{"formula": "Rb2Sn2O3", "sg": "R-3m, rhombohedral", "xc": "HSE06 + spin-orbit coupling", "undoped Seebeck coefficient with scattering by density of states (900 K) [μV/K]": 602}
{"formula": "CaCuScSe3", "sg": "P21/m, monoclinic", "xc": "r2SCAN + spin-orbit coupling", "remark": "The undoped crystal's own electrons and holes change the coefficient by 10 μV/K or more up to 10¹⁸ per cm³ at 600 K and up to 10¹⁹ at 900 K, and the second set's often at heavier doping and lower temperature too. Those values, of which some even have their sign reversed, hang on the gap, and on giving electrons and holes the same relaxation time. r2SCAN usually makes a gap too narrow. HSE06 gives these bands a gap of 1.21 eV", "undoped Seebeck coefficient with scattering by density of states (300 K) [μV/K]": -604, "undoped Seebeck coefficient with scattering by density of states (600 K) [μV/K]": -369, "undoped Seebeck coefficient with scattering by density of states (900 K) [μV/K]": -264}
{"formula": "hexagonal BaTiSe3", "xc": "HSE06 + spin-orbit coupling", "undoped Seebeck coefficient with scattering by density of states (300 K) [μV/K]": -4, "undoped Seebeck coefficient with scattering by density of states (600 K) [μV/K]": -24, "undoped Seebeck coefficient with scattering by density of states (900 K) [μV/K]": -46}
{"formula": "ordered CuIn0.5Al0.5Se2", "sg": "I-4, tetragonal", "xc": "r2SCAN + spin-orbit coupling", "remark": "The undoped crystal's own electrons and holes change the coefficient by 10 μV/K or more up to 10¹⁸ per cm³ at 600 K and up to 10¹⁹ at 900 K, and the second set's often at heavier doping and lower temperature too. Those values, of which some even have their sign reversed, hang on the gap, and on giving electrons and holes the same relaxation time. r2SCAN usually makes a gap too narrow. HSE06 gives these bands a gap of 1.42 eV", "undoped Seebeck coefficient with scattering by density of states (600 K) [μV/K]": -508, "undoped Seebeck coefficient with scattering by density of states (900 K) [μV/K]": -316}
{"formula": "BaAuSeF", "sg": "Cmme, orthorhombic", "xc": "r2SCAN + spin-orbit coupling", "undoped Seebeck coefficient with scattering by density of states (900 K) [μV/K]": 293}
{"formula": "Cu2CdGeTe3Se", "sg": "Cm, monoclinic", "xc": "r2SCAN + spin-orbit coupling", "remark": "The undoped crystal's own electrons and holes change the coefficient by 10 μV/K or more up to 10¹⁹ per cm³ at 300 K, up to 10²⁰ at 600 K and up to 10²⁰ at 900 K, and the second set's often at heavier doping and lower temperature too. Those values, of which some even have their sign reversed, hang on the gap, and on giving electrons and holes the same relaxation time. r2SCAN usually makes a gap too narrow. HSE06 gives these bands a gap of 0.52 eV", "undoped Seebeck coefficient with scattering by density of states (300 K) [μV/K]": -101, "undoped Seebeck coefficient with scattering by density of states (600 K) [μV/K]": -94, "undoped Seebeck coefficient with scattering by density of states (900 K) [μV/K]": -78}
{"formula": "AgCu2TaSe4", "sg": "P-42m, tetragonal", "xc": "r2SCAN + spin-orbit coupling", "undoped Seebeck coefficient with scattering by density of states (900 K) [μV/K]": 288}
{"formula": "YSc2N3", "sg": "P-3m1, trigonal", "xc": "r2SCAN + spin-orbit coupling", "remark": "The undoped crystal's own electrons and holes change the coefficient by 10 μV/K or more up to 10¹⁹ per cm³ at 600 K and up to 10²⁰ at 900 K, and the second set's often at heavier doping and lower temperature too. Those values, of which some even have their sign reversed, hang on the gap, and on giving electrons and holes the same relaxation time. r2SCAN usually makes a gap too narrow. HSE06 gives these bands a gap of 0.90 eV", "undoped Seebeck coefficient with scattering by density of states (300 K) [μV/K]": -241, "undoped Seebeck coefficient with scattering by density of states (600 K) [μV/K]": -210, "undoped Seebeck coefficient with scattering by density of states (900 K) [μV/K]": -173}